Computed values

Compound  Space group  System  Functional  Isomer shift at Ir nuclei with respect to a metallic Ir absorber [mm/s]
rhombohedral IrBa₂Si  R3m  193Ir Mössbauer spectrum  r²SCAN+rVV10  1.19
rhombohedral IrCoCa₂  R3m  193Ir Mössbauer spectrum  r²SCAN+rVV10  2.46
tetragonal Zn₄Pt₃Ir  P4/mmm  193Ir Mössbauer spectrum  r2SCAN  -0.75
rhombohedral IrTi₃S₈  R3̄m  193Ir Mössbauer spectrum  r²SCAN+rVV10  -0.89
RuIrTe6  P-1  193Ir Mössbauer spectrum  r²SCAN+rVV10  -0.65
monoclinic InIrMg₄  C2/c  193Ir Mössbauer spectrum  r2SCAN  1.05